At the r2SCAN level, Au6PdCd (#139) (external pressure of 4 GPa) shows a lowest optical phonon at the zone centre (negative if imaginary) of 55.45 cm⁻¹.

At the r2SCAN level, Zr2Co3Ir (R-3m) shows a net moment of 0.65 μB/atom.

At the HSE06 + spin-orbit coupling level, hole transport in LiGaCl4 (lithium tetrachlorogallate) (#14) (remark: The holes are so heavy that they may hop rather than move in bands, which the calculation assumes) shows a Seebeck coefficient at 900 K (doping 1e+18 per cm³) of 837 μV/K, a Seebeck coefficient at 900 K (doping 1e+19 per cm³) of 638 μV/K, a Seebeck coefficient at 900 K (doping 1e+20 per cm³) of 440 μV/K and a Seebeck coefficient at 900 K (doping 1e+21 per cm³) of 243 μV/K.

At the r2SCAN+rVV10 level, PdBaSb3 (#63) shows a reflectance (450 nm) of 51 %, a reflectance (550 nm) of 53 %, a reflectance (633 nm) of 55 % and a reflectance (650 nm) of 56 %.

According to ensemble Monte Carlo (on r2SCAN's valleys corrected by HSE06), CsSi3As3 (Pmn21) (bands: hse06, direction: fastest, kelvin: 300, field: 100, length: 50) (remark: with couplings borrowed from higher states) has a maximum drift velocity of electrons of 0.95 10⁷ cm/s, a field at which electrons reach 90% of their maximum velocity of 41 kV/cm, a fall of the electrons' velocity between the field of its maximum and twice that field of 8 %, a drift velocity of electrons at 100 kV/cm of 0.93 10⁷ cm/s, a mean energy of electrons at 100 kV/cm of 0.170 eV and a mean velocity of electrons over their first 50 nm at 100 kV/cm of 1.13 10⁷ cm/s.

At the a learned potential level, Ge–Te glass (30 at.% Ge and 70 at.% Te) shows a density of 5.301 g/cm³, a number density of 28.730 atoms/nm³ and a mean coordination of 2.718.

According to strained cells' levels (r2SCAN, without spin-orbit coupling), Na3AlP2 (Ibam) has a holes' deformation potential of 1.4 eV.

At the HSE06 level, Al3CuRu2 (#65) (external pressure of 7.5 GPa) shows a volume of 12.6 Å³/atom.

At the PET-OMAD-S (machine-learned potential) level, YPd5Sn (P4/mmm) shows a bulk modulus of 135 GPa.

At the rev-vdW-DF2 level, Ag5Al (P-3m1) (remark: doubtful: it includes the strain energy of another functional's geometry) shows an energy of formation of -0.02 eV/atom.

At the r2SCAN level, NiPd2Zn3 (P4/mmm) shows a plasma energy of 6.5 eV, a root mean square Fermi speed of 0.75 ×10⁶ m/s, a coupling weighted logarithmic mean phonon energy of 13 meV, a coupling weighted root mean square phonon energy of 17 meV, a lambda times mean square phonon energy of 59 meV² and a phonon energy below which half of lambda lies of 14 meV.

At the r2SCAN+rVV10 and r2SCAN level, SnInF3 (#8) shows a hole Frohlich coupling of 3.21, a hole polaron binding of 118 meV, a hole polaron mass of 1.6 m_e and a mean longitudinal polar phonon of 35 meV.

According to r2SCAN+rVV10, the hexagonal Hf3Al3C5 (0001)/tetragonal AgGaSe2 (101) interface has a shortest distance across of 2.39 Å and an interface dipole of -1.91 eV.

According to r2SCAN+rVV10, NiPd2PtGe4 (#6) has a density of states within about 0.2 eV of the Fermi level of 0.284 states/eV per atom.

According to r2SCAN, KTlReF6 (P-31c) has a sizes of spin moments (with spin-orbit coupling, Re) of 1.45 μB and a net spin moment (with spin-orbit coupling) of 2.94 μB per formula unit.

At the HLE17 level, AuZr (#51) shows a calculated band gap of 0.00 eV.

According to r2SCAN+rVV10, norsethite barium magnesium carbonate (#167) has a density of 3.90 g/cm³, an energy above competing phases of 1 meV/atom and a cohesive energy of 6.03 eV/atom. As measured, BaMg(CO3)2 (norsethite) has a density of 3.84 g/cm³ (calculated from X-ray cell).

At the r2SCAN level, Cr4CuTlSe8 (#216) shows a magnetisation of 0.46 T.

According to N12, Ga3InAs3N (#6) (+3.6% [001] uniaxial strain) has a lowest optical phonon at the zone centre (negative if imaginary) of 53.80 cm⁻¹.

At the r2SCAN0 level, Al16CdBa7O32 (#1) shows a net moment of 0.00 μB/atom.

According to r2SCAN, Ti5Si2C3 (R-3m) has a permittivity at 633 nm (ε1) of 3.7 and a permittivity at 633 nm (ε2) of 19.

According to HSE06+D3, AuSeO3 (P-1) has a calculated least direct gap of 2.71 eV, a density of 6.92 g/cm³ and an energy above competing phases of 50 meV/atom.

According to r2SCAN+rVV10, SnUTl2Se4 (#10) has a hole mass (along b) of 0.31 m_e, a hole mass (at 13° from [101]) of 0.41 m_e and a hole mass (at 9° from [10−1]) of 3.4 m_e.

At the r2SCAN level, AlPdLaN (#129) shows a reflectance (450 nm) of 26 %, a reflectance (550 nm) of 29 %, a reflectance (633 nm) of 32 % and a reflectance (650 nm) of 33 %.

According to strained cells' levels (r2SCAN, without spin-orbit coupling), SnHgRb2Te4 (#121) has a holes' deformation potential of 0.8 eV.

According to r2SCAN+U, Sn2NiBa3O9 (#164) has a mean Bader charge (Ba) of 1.58 e, a mean Bader charge (Ni) of 1.52 e, a mean Bader charge (Sn) of 2.55 e and a mean Bader charge (O) of -1.26 e.

According to PBEsol, thortveitite (scandium disilicate) (-0.5% [001] uniaxial strain) has a calculated smallest direct gap of 4.603 eV.

According to r2SCAN, Bi2Al4O9 (Pbam) has a hole mass (along a) of 0.93 m_e, a hole mass (along c) of 3.5 m_e and a hole mass (along b) of 5.3 m_e.

At the r2SCAN level, Sr3ScIn12 (P4/mmm) shows a states at the Fermi level of 0.43 per eV per atom.

At the r2SCAN+rVV10 level, CePb3Na2Se6 (#12) shows a distance to the next valence band of 0.24 eV.

According to MACE-MPA-0+D3(BJ) (machine-learned potential), ReCs3O4 (#121) (remark: doubtful: it relaxed to a cell whose proportions differ from the given one's by over 8%) has a volume of 23.6 Å³/atom.

According to r2SCAN+rVV10, In2Ag5Cl12 (#12) has a mean phonon frequency of 137 cm-1, a Debye temperature of the mean phonon frequency of 264 K, a widest phonon gap of 0 cm-1, a zero point energy of 25.6 meV/atom and an isochoric specific heat at 298 K of 0.379 J/(g K).